DFT results

1. SnTeS₄ (space group P2/m), +3% shear strain between [100] and [010]: HSE06+D3 mean electron effective mass 0.45 m_e